DFT results

| crystal | space group | system | method | volume per atom [Å³ per atom] |
|---|---|---|---|---|
| Al2CO (aluminium monoxycarbide) | R-3m | under biaxial strain of +2% in the (11-20) plane | PBEsol | 10.3 |